First-principles data

Calculations on orthorhombic CsLi2BS3 (space group Pnma, no. 62) (T = 300 K) with r2SCAN yield a force from third-order IFCs as % of that from second-order IFCs at classical thermal displacements of 20, a percentage contribution of four-phonon processes to the scattering of heat-carrying phonons of 22 and a 100 × κ_C/(κ_P + κ_C) of 36. With r2SCAN+rVV10, we obtain for monoclinic C11H9N3O2S (space group P2_1, no. 4) a mean C Bader volume of 10.8 Å^3, a mean H Bader volume of 6.0 Å^3, a mean O Bader volume of 15.3 Å^3, a mean N Bader volume of 11.4 Å^3 and a mean S Bader volume of 25.9 Å^3. Experimentally, Bi2Sn2Se5 (orthorhombic) has a density of 6.7046 g/cm³ (calculated from X-ray cell). Calculations on trigonal Bi2Sn2Se5 (space group P-3m1, no. 164) with r2SCAN yield a mass density of 6.68 g/cm³, a ΔE vs. competing phases of 20 meV/atom and a cohesive energy of the solid of 3.06 eV atom⁻¹. With HSE06, we obtain for Al at the Zn position in cubic ZnRh2Se4 (space group Fd-3m, no. 227) an E(+1/0) - E_VBM of 1.23 eV and an E_CBM - E(+1/0) of 0.10 eV. With vdW-DF-cx, we obtain for the (010) facet of orthorhombic La2PdCu (space group Amm2, no. 38) (5.9 Å thick film) an electronic density of states near the Fermi level (within about 0.2 eV) of 1.110 states/eV per atom. With r2SCAN, we obtain for Zr3Fe2Pd2As4 (space group Pm) a nearest-neighbour bond length d(Fe–As) of 2.44 Å, a shortest Fe–Fe distance of 2.49 Å, a nearest-neighbour bond length d(Pd–As) of 2.49 Å, a nearest-neighbour bond length d(Zr–As) of 2.62 Å and a nearest-neighbour bond length d(Zr–Fe) of 2.73 Å. Calculations on TiCu3Ga (space group Cmcm) with r2SCAN yield a K_0 of 151 GPa. With r2SCAN+U, we obtain for Lu7BiMo4O24 (space group P1) a volume per atom of 12.1 A^3/atom. In experiments on PuBr3·6H2O (P2/c), the density is 3.47 g/cm³ (298 K, X-ray). With r2SCAN+rVV10, we obtain for PuBr3·6H2O (space group P2/c) a mass density of 3.62 g/cm³. With r2SCAN+rVV10, we obtain for trigonal BaLaPd2Sb2 (space group P-3m1, no. 164) a N(E_F) with SOC of 0.28 per eV per atom. With r2SCAN+rVV10, we obtain for Fm-3m Au(111) on Pnma Ca2Ge(100) (remark: this method failed a lab check: work of separation) an ideal work of separation (W_sep) of 1.58 J/m2. With r2SCAN, we obtain for tetragonal Sr2SnO4 (space group P4_2/ncm, no. 138) an upper limit of the phonon spectrum of 762 cm⁻¹, a mean vibrational frequency of 286 cm⁻¹, a first-moment Debye temperature of 549 K, a largest gap in the vibrational density of states (VDOS) of 65 cm⁻¹, a zero-point vibrational energy (ZPVE) of 53.2 meV/atom and a constant-volume specific heat (Cv, 298 K) of 0.405 kJ/(kg K). With PET-OMAD-S (machine-learned potential), we obtain for Ti3Ru (space group Pm-3n) (remark: without LO-TO splitting) an ω_max(Γ) of 300 cm⁻¹. With r2SCAN, we obtain for trigonal NbMo3Ga2C2 (space group P3m1, no. 156) a volume per atom of 13.5 A^3/atom. Calculations on orthorhombic Sc3IrGa2AlGe2 (space group Amm2, no. 38) with r2SCAN yield a calculated E_gap of 0.00 eV. With r2SCAN, we obtain for tetragonal Ti2NbIn (space group P4/mmm, no. 123) a shear modulus of 52.2 GPa, a modulus of elasticity of 135 GPa, a Poisson's coefficient ν of 0.29, a mass density of 6.87 g/cm³, a bulk modulus (K) of 107 GPa and a universal elastic anisotropy index of 0.62. Calculations on the (10-11) facet of hexagonal Fe2BP3O12 (space group P6_3/m, no. 176) (outermost layer O (out of FePO2), subsurface O, FePO (out of FePO2) and O) with r2SCAN+U yield an occupied surface-state energy relative to the VBM of 0.30 eV, an energy of the lowest unoccupied surface state below the CBM of 0.68 eV and a mean of the two principal surface stresses (tension positive) of 1.1 N/m. With PBEsol, we obtain for Rb2AgLaCl6 (space group Fm-3m) (-0.75% biaxial strain in the (110) plane) a volume per atom of 31.1 A^3/atom. With r2SCAN with HSE06 band edges, we obtain for C at the O position in monoclinic KPO3 (space group P2_1/c, no. 14) (at (0.16, 0.04, 0.14) on a 4e lattice site) a ZPL (e⁻ capture at q = 0) of 3.89 eV, a Franck-Condon shift d_FC for capture of an electron by a center of charge 0 of 1.97 eV, an average phonon energy for electron capture in charge state 0 of 68 meV, a lower bound on the electron–phonon coupling strength (Huang–Rhys S) for electron capture at defect charge 0 of 29.1, a classical electron capture barrier ΔE_b (initial charge 0) of 0.47 eV and a peak emission energy E_em for electron capture at charge 0 (if radiative) of 1.92 eV. With r2SCAN, we obtain for a neutral O vacancy in KWO3 (space group P63/mmc) a change in net spin moment caused by a single vacancy of 0.00 Bohr magnetons. With r2SCAN+rVV10 shifted to the HSE06 gap, we obtain for Sr3PoSe2 (space group P-3m1) a calculated absorption onset relative to the band gap of 0.56 eV, a direct-transition absorption onset at α = 10 × 10⁴ cm⁻¹ of 3.32 eV, a direct absorption coefficient at 589 nm of 0.00 per μm and a limiting efficiency of a 0.5-micrometre-thick solar cell based on the direct absorption spectrum of 6.8 %. Calculations on Fr2In2(Te4O10)(TeO3)2 (space group P-1) with r2SCAN yield a calculated E_gap of 3.57 eV. Calculations on a complex of a H interstitial defect and B at the Ga position in GaN with HSE06 yield a pairing energy (> 0 is attractive) for p-type limit, E_F = E_v of 1.42 eV, a pairing energy (> 0 is attractive) for E_F = E_v + E_g/2 of 1.47 eV, a pairing energy (> 0 is attractive) for n-type limit, E_F = E_c of 0.74 eV and a pairing energy (> 0 is attractive) for neutral defects of 1.47 eV. Calculations on monoclinic Ge5Si3 (space group Cm, no. 8) (biaxially strained by +2% in the (010) plane) with PET-OMat-S (machine-learned potential) yield a volume per atom of 23.1 A^3/atom. Calculations on Ge3C (space group P3m1) with GFN1-xTB (tight binding) yield a minimum optical phonon frequency ω_min at the Γ point (imaginary modes negative) of 60.03 cm⁻¹. Calculations on F at the S position in monoclinic Ag2TeS3 (space group Cc, no. 9) (at (0.26, 0.46, 0.68), Wyckoff 4a) with r2SCAN with HSE06 band edges yield a ZPL (e⁻ capture at q = 0) of 1.18 eV, a Franck-Condon shift d_FC for capture of an electron by a center of charge 0 of 0.63 eV, a peak emission energy E_em for electron capture at charge 0 (if radiative) of 0.55 eV and a full width at half maximum of the emission band at room temperature for electron capture at charge 0 of 0.44 eV. With PBEsol, we obtain for orthorhombic TaMoZnPt (space group Pmmm, no. 47) a resistivity ρ at 300 K of 23.1 uOhm cm. Calculations on hexagonal Zr5NiPb3 (space group P6_3/mcm, no. 193) with r2SCAN yield a formation enthalpy of -0.42 eV atom⁻¹. With HSE06, we obtain for orthorhombic Sb2O2(SO4) (space group P2_12_12, no. 18) a calculated monolayer bandgap E_g of 5.46 eV. Calculations on a complex of Zn at the Cu position and Mg at the Cu position in cuprite (Cu2O) with HSE06 (remark: the host may rearrange around Mg_Cu–Zn_Cu(0); shallow levels aren't counted) yield a lowest charge at which the defect is stable of 0 e. With r2SCAN+rVV10, we obtain for cubic PtAl(111) on a rhombohedral antimony(0001) substrate an ideal work of separation (W_sep) of 1.52 J/m2 and a shortest nearest-neighbour distance across the interface of 2.59 Å. Calculations on tetragonal Bi2CmO4At (space group P4/mmm, no. 123) with r2SCAN yield a magnitude of the Cm spin magnetic moment with spin-orbit coupling of 6.33 Bohr magnetons.